First-principles data

Calculations on O3 Ti1 Y1 [P3m1, No. 156] with DFT (PBE) yield a conventional cell volume (5 atoms) of 60.60 Å³ and a volume per atom of 12.12 Å³.
With BEEF-vdW, we obtain for InAl2BAs4 [Amm2] a conventional cell volume of 363.7 Å³, a number of formula units Z of 2 and a volume per atom of 22.73 Å³.
With PET-MAD-S 1.6 (machine-learned potential), we obtain for Ag2 In2 Si1 [Cm, No. 8] a conventional cell volume (Z = 2) of 198.9 Å³.
Calculations on Al1 Pd7 [Fm3̄m, No. 225] with r2SCAN meta-GGA yield a conventional cell volume (32 atoms) of 470.1 Å³ and a volume per atom of 14.69 Å³.
Calculations on Mg1 Pt5 [P4/mmm, No. 123] with MACE-MPA-0 (machine-learned potential) yield a conventional cell volume (6 atoms) of 93.66 Å³.
With r2SCAN meta-GGA, we obtain for NiZr2S4 [C2/m] a conventional cell volume (14 atoms) of 258.3 Å³ and a volume per atom of 18.45 Å³.
With PET-MAD-S 1.6 (machine-learned potential), we obtain for C1 Ge1 Nb1 Tl1 [R3m, No. 160] a conventional cell volume (hexagonal axes, 12 atoms) of 253.7 Å³.
Calculations on Ga2 Zn1 [Fddd, No. 70] with r2SCAN+rVV10 yield a conventional cell volume of 398.4 Å³ and a number of formula units Z of 8.
With BLYP, we obtain for bcc potassium a conventional cell volume of 151.2 Å³ and a number of atoms in the cell of 2.
With DFT (PBEsol), we obtain for BeO (beryllium oxide) [P4₂/mnm, No. 136] a conventional cell volume of 57.18 Å³, a number of formula units Z of 4 and a volume per atom of 7.148 Å³.
Calculations on ScTaO₄ (scandium tantalate) [I4̄m2, No. 119] with SevenNet-l3i5 (machine-learned potential) yield a conventional cell volume (12 atoms) of 162.5 Å³.
Calculations on Pd (palladium) [I4/mmm, No. 139] with r2SCAN meta-GGA yield a conventional cell volume (2 atoms) of 30.21 Å³.
Calculations on hexagonal Mn₃Ge [P6₃/mmc, No. 194] with MACE-MPA-0 (machine-learned potential) yield a conventional cell volume of 94.95 Å³ and a number of atoms in the cell of 8.
Calculations on Hf3Co5B2 [P4/mbm] with r2SCAN meta-GGA yield a conventional cell volume of 243.8 Å³ and a number of formula units Z of 2.
With BEEF-vdW, we obtain for Ge2 N2 S1 Sc8 Se3 [C2/m, No. 12] a conventional cell volume of 585.7 Å³, a number of formula units Z of 2 and a volume per atom of 18.30 Å³.
With r2SCAN meta-GGA, we obtain for ordered ZnS₀.₂₅Se₀.₅Te₀.₂₅ [P4̄m2, No. 115] a conventional cell volume of 186.1 Å³ and a number of atoms in the cell of 8.